{"compound": "Na2NpBr6", "space_group": "#136", "method": "r2SCAN+U", "E_hull [meV/atom]": 0.0, "density [g cm⁻³]": 4.18}
{"compound": "C11H15N5O6", "space_group": "#4", "method": "r2SCAN+rVV10", "E_hull [meV/atom]": 288, "cohesive energy of the solid [eV/atom]": 4.66, "density [g cm⁻³]": 1.64}
{"compound": "KHg2F8", "space_group": "C2/m", "method": "r2SCAN+rVV10", "E_hull [meV/atom]": 63, "cohesive energy of the solid [eV/atom]": 2.38, "density [g cm⁻³]": 5.32, "spin-orbit-corrected formation energy per atom [eV/atom]": -1.532}
{"compound": "La3Ge6N11", "space_group": "#100", "method": "DFT-r2SCAN", "E_hull [meV/atom]": 0.0, "cohesive energy of the solid [eV/atom]": 5.09, "density [g cm⁻³]": 5.89}
{"compound": "YbCl3", "space_group": "#136", "observed": "YbCl3 (monoclinic AlCl3 type, C2/m): formation enthalpy -960 kJ/mol (298 K, calorimetry); YbCl3 (monoclinic, C2/m): density 3.98 g/cm³", "method": "r2SCAN+rVV10", "E_hull [meV/atom]": 13, "cohesive energy of the solid [eV/atom]": 3.93, "density [g cm⁻³]": 4.23, "spin-orbit-corrected formation energy per atom [eV/atom]": -2.414}
{"compound": "KCuNiF6", "space_group": "#74", "method": "r2SCAN+U", "E_hull [meV/atom]": 20, "density [g cm⁻³]": 3.59}
{"compound": "Ba3Sc2O5F2", "space_group": "#139", "method": "DFT-r2SCAN", "E_hull [meV/atom]": 0.0, "cohesive energy of the solid [eV/atom]": 6.17, "density [g cm⁻³]": 5.39}
{"compound": "K2Sb2Se3S", "space_group": "P1", "method": "r2SCAN+rVV10", "E_hull [meV/atom]": 6, "cohesive energy of the solid [eV/atom]": 3.15, "density [g cm⁻³]": 3.91, "spin-orbit-corrected formation energy per atom [eV/atom]": -0.817}